First-principles data

| Crystal | Symmetry | Theory | ΔHf [eV atom⁻¹] | experimental value |
|---|---|---|---|---|
| Mg2TiO4 | Cmmm | r²SCAN | -3.11 | Mg2TiO4 (Fd-3m): formation enthalpy -2164 kJ/mol (298 K) |